First-principles data

CuPt-type In₀.₅Ga₀.₅P
functional: r2SCAN
remark: signs depend on the cell's orientation
electrons' part of the Pockels coefficient (r33): -4.14 pm/V
electrons' part of the Pockels coefficient (r22): 1.81 pm/V
electrons' part of the Pockels coefficient (r51): 1.13 pm/V
electrons' part of the Pockels coefficient (r13): 1.14 pm/V

AgBiMo2O8 in I-4
functional: r2SCAN
remark: signs depend on the cell's orientation
electrons' part of the Pockels coefficient (r51): 1.03 pm/V
electrons' part of the Pockels coefficient (r63): -0.38 pm/V
electrons' part of the Pockels coefficient (r41): -0.42 pm/V
electrons' part of the Pockels coefficient (r13): 0.94 pm/V

Sr₂MgP₂ in Cmc2₁
functional: r²SCAN and r²SCAN+rVV10
remark: signs depend on the cell's orientation
electrons' part of the Pockels coefficient (r23): 0.49 pm/V
electrons' part of the Pockels coefficient (r33): -0.04 pm/V
electrons' part of the Pockels coefficient (r42): 0.47 pm/V
electrons' part of the Pockels coefficient (r13): 0.08 pm/V
electrons' part of the Pockels coefficient (r51): 0.08 pm/V